{"compound": "SnSi₄Ge₂C", "space_group": "Pm", "method": "HSE", "unit cell volume (Z = 1) [Å³]": 155.2}
{"compound": "Zr₄Os₃Cl₂", "space_group": "P4̄m2", "method": "GGA-PBE", "volume of the conventional unit cell (9 atoms) [Å³]": 189.7, "volume per atom [Å³]": 21.08}
{"compound": "LuZnAsO", "space_group": "P4/nmm", "method": "r²SCAN", "volume of the conventional unit cell (8 atoms) [Å³]": 132.5, "volume per atom [Å³]": 16.56}
{"compound": "YZrSe₂", "space_group": "R3̄m", "method": "r²SCAN", "volume of the conventional unit cell (hexagonal axes) [Å³]": 266.9, "number of formula units Z": 3}
{"compound": "InHf29N40", "space_group": "C2/m", "method": "r²SCAN", "conventional cell volume [Å³]": 1842, "number of formula units Z": 2}
{"compound": "Y₂Ni₄GeAs₃", "space_group": "P4̄m2", "method": "r²SCAN", "unit cell volume (10 atoms) [Å³]": 157.6}
{"compound": "Ti₂NiGe₂", "space_group": "Pmc2₁", "method": "r²SCAN", "volume of the conventional unit cell [Å³]": 1169, "number of atoms in the cell": 80, "volume per atom [Å³]": 14.61}
{"compound": "Bi3Sb", "space_group": "R-3m", "method": "r2SCAN+rVV10", "cell volume V (hexagonal axes) [Å³]": 829.4, "number of atoms in the cell": 24}
{"compound": "Li₂TlGaTe₄", "space_group": "I4̄", "method": "PET-OMat-S (machine-learned potential)", "conventional cell volume [Å³]": 529.6, "number of atoms in the cell": 16}
{"compound": "CuAuReCl₆", "space_group": "R3", "method": "rev-vdW-DF2", "unit cell volume (hexagonal axes, Z = 3) [Å³]": 602.3}
{"compound": "CaAu₂O₄", "space_group": "I4₁/a", "method": "GGA-PBE", "unit cell volume (Z = 4) [Å³]": 377.2, "volume per atom [Å³]": 13.47}
{"compound": "ThNi", "space_group": "Pnma", "method": "r²SCAN", "cell volume V (16 atoms) [Å³]": 342.7, "volume per atom [Å³]": 21.42}
{"compound": "Bi₂Te₂O₇", "space_group": "C2/m", "method": "MACE-MPA-0 (machine-learned potential)", "unit-cell volume (22 atoms) [Å³]": 385.0, "volume per atom [Å³]": 17.50}
{"compound": "HgCd2ZnTe4", "space_group": "I-4", "method": "PET-MAD-S 1.6 (machine-learned potential)", "conventional cell volume [Å³]": 535.1, "number of formula units Z": 2}
{"compound": "ScTiSb", "space_group": "Pnma", "method": "r2SCAN+rVV10", "unit cell volume [Å³]": 251.6, "number of atoms in the cell": 12, "volume per atom [Å³]": 20.97}
{"compound": "Rb2SiH6", "space_group": "Fm-3m", "method": "r2SCAN0", "cell volume (36 atoms) [Å³]": 527.4}
{"compound": "Ca₄Hf₃ZrTe₁₂", "space_group": "P1̄", "method": "GGA-PBEsol", "unit cell volume [Å³]": 593.7, "number of atoms in the cell": 20, "volume per atom [Å³]": 29.68}
{"compound": "B2 TiCo", "space_group": "Pm3̄m", "method": "PBE+D3", "cell volume V (Z = 1) [Å³]": 25.54}
{"compound": "TiNi₂Si₂", "space_group": "I4/mmm", "method": "r²SCAN", "unit cell volume [Å³]": 127.3, "number of formula units Z": 2}
{"compound": "Hf₂NbGe₂", "space_group": "P4/mbm", "method": "SevenNet-l3i5 (machine-learned potential)", "volume of the conventional unit cell [Å³]": 183.7, "number of atoms in the cell": 10}
{"compound": "Zr₄N₃Cl₂", "space_group": "P3̄m1", "method": "r2SCAN+D4", "unit cell volume (9 atoms) [Å³]": 135.5}
{"compound": "CuAu-ordered InGaSb₂", "space_group": "P4̄m2", "method": "GGA-PBEsol", "cell volume [Å³]": 126.2, "number of formula units Z": 1}
{"compound": "Zr3Ti3N", "space_group": "P1", "method": "GGA-PBEsol", "unit-cell volume (7 atoms) [Å³]": 122.2}
{"compound": "HfGe₂Si₃N₈", "space_group": "Cm", "method": "DFT-LDA", "volume of the conventional unit cell (Z = 2) [Å³]": 269.5, "volume per atom [Å³]": 9.625}